Simulation summary

Compound	Symmetry	Method	Remark	Unit-cell volume (hexagonal axes, 30 atoms) [Å³]
LiFeTi$_{2}$O$_{6}$	R3	r²SCAN	not the ground state	301.4